* Sr2UMgO6 (Fm-3m): PBEsol+U conventional cell volume (Z = 4) 552.2 Å³, volume per atom 13.81 Å³
* SnGa5Sr5 (P-6m2, hexagonal): r²SCAN volume of the conventional unit cell (11 atoms) 303.3 Å³
* TiSi39C40 (Pm, monoclinic): HSE06 volume of the conventional unit cell (80 atoms) 828.0 Å³
* Nb2BAs (P63/mmc, hexagonal): r²SCAN unit-cell volume (8 atoms) 119.2 Å³
* MnMgCs2F6 (R3m, rhombohedral): PBE+U cell volume (hexagonal axes) 1044 Å³, number of formula units Z 6, volume per atom 17.40 Å³
* SrRb2Br4 (Cmce, orthorhombic): r²SCAN cell volume V 1187 Å³, number of formula units Z 4, volume per atom 42.39 Å³
* PtCo (Pm-3m, cubic): LAK unit cell volume (2 atoms) 28.99 Å³
* Pb7MgSeS7 (Cm, monoclinic): r²SCAN volume of the unit cell 832.2 Å³, number of atoms in the cell 32
* Pt2Y2Te (P-6m2, hexagonal): PBEsol unit cell volume 124.5 Å³, number of atoms in the cell 5, volume per atom 24.90 Å³
* Pt2AgCu (Fm-3m): EAM (force field) cell volume (Z = 4) 230.3 Å³
* Zr2As3PS12 (Pm, monoclinic): PBE conventional cell volume (18 atoms) 507.2 Å³
* Ru4Sr7O19 (C2/m, monoclinic): r²SCAN cell volume V (60 atoms) 770.4 Å³
* MgZn3F8 (Immm): r²SCAN unit cell volume 272.7 Å³, number of formula units Z 2
* TiVO4 (P21): MACE-MPA-0 (machine-learned potential) cell volume V (Z = 2) 140.2 Å³
* Zr2TaSi2 (P4/mbm): PBEsol conventional cell volume (Z = 2) 172.3 Å³
* EuBi2O4I (P4/mmm): r²SCAN unit cell volume (8 atoms) 151.0 Å³
* V4Ti2O9 (P-3c1, trigonal): r²SCAN unit cell volume (Z = 2) 304.2 Å³
* Zn2La2I (R-3m, rhombohedral): r2SCAN+rVV10 unit-cell volume (hexagonal axes) 423.9 Å³, number of atoms in the cell 15, volume per atom 28.26 Å³
* rhombohedral AlPrO3: r²SCAN volume of the conventional unit cell (hexagonal axes) 321.6 Å³, number of atoms in the cell 30
* V5MnNi2 (P-4m2): r²SCAN cell volume (8 atoms) 99.36 Å³
* Co4Al3SiGe4 (I-42m): PET-OMat-S (machine-learned potential) conventional cell volume 354.0 Å³, number of formula units Z 2
* MnV3B8 (P6/mmm, hexagonal): r²SCAN volume of the conventional unit cell 93.96 Å³, number of atoms in the cell 12
* CsBr3 (R-3m, rhombohedral): PET-MAD-S 1.6 (machine-learned potential) cell volume (hexagonal axes) 458.9 Å³, number of formula units Z 3
* CuIrTi2Hf2 (P4/mmm, tetragonal): PET-OMat-S (machine-learned potential) unit cell volume (Z = 1) 102.7 Å³, volume per atom 17.11 Å³
* SbNSe (P21/c, monoclinic): PBEsol+D3 (remark: doubtful: the cell isn't fully relaxed) conventional cell volume (12 atoms) 333.4 Å³
* tetragonal ZrSrO3: r²SCAN cell volume 279.2 Å³, number of atoms in the cell 20
* Ga2AlPAs2 (I-4m2): LDA unit cell volume (Z = 2) 258.8 Å³, volume per atom 21.57 Å³
* Pb4SiGe7 (P3m1, trigonal): PET-OMat-S (machine-learned potential) volume of the conventional unit cell 357.5 Å³, number of formula units Z 1
* CuSbS (Pnma, orthorhombic): PBEsol unit cell volume 261.9 Å³, number of formula units Z 4
* Pt6Pd2B (Fm-3m, cubic): r²SCAN unit cell volume 524.9 Å³, number of atoms in the cell 36
* Mn2PN3 (P1, triclinic): r2SCAN+rVV10 unit cell volume 203.0 Å³, number of atoms in the cell 18, volume per atom 11.28 Å³
* fluorite-type SiO2 (Fm-3m, cubic): PBE+D3(BJ) volume of the unit cell (12 atoms) 96.28 Å³, volume per atom 8.023 Å³